DFT results

[PBE0] tetragonal zircon BiVO4 (I41/amd): cell volume V (24 atoms) = 342.5 Å³
[DFT-PBEsol] L12 NbRu3: cell volume V = 56.97 Å³, number of formula units Z = 1
[HSEsol] Al6AuHf2Ni2Pt3Zr4 (Cm): cell volume V (Z = 2) = 603.4 Å³
[DFT-PBEsol] Ca2TcC2 (Pnma): cell volume V (Z = 4) = 346.4 Å³, volume per atom = 17.32 Å³
[DFT-r2SCAN] Ge3SeTe2 (P3m1): cell volume V (6 atoms) = 159.0 Å³
[PET-OMat-S (machine-learned potential)] PdZnO2 (R-3m): cell volume V (hexagonal axes) = 143.7 Å³, number of atoms in the cell = 12, volume per atom = 11.97 Å³
[SevenNet-l3i5 (machine-learned potential)] PtSiTi (F222): cell volume V (Z = 8) = 366.3 Å³, volume per atom = 15.26 Å³
[DFT-r2SCAN] Al5FLi2 (I-4m2): cell volume V = 238.4 Å³, number of atoms in the cell = 16, volume per atom = 14.90 Å³